First-principles data

FeCo3AlSi [Immm] by GGA-PBE -> cell volume (Z = 4) 271.2 Å³
Ruddlesden–Popper Sr3Ti2O7 by vdW-DF-cx -> cell volume 307.2 Å³, number of formula units Z 2
Zr12Ir2TeSe3 [P-6] by PET-OMat-S (machine-learned potential) -> cell volume 371.7 Å³, number of atoms in the cell 18
Ni2SbTe [P-6m2, No. 187] by r²SCAN -> cell volume 70.88 Å³, number of formula units Z 1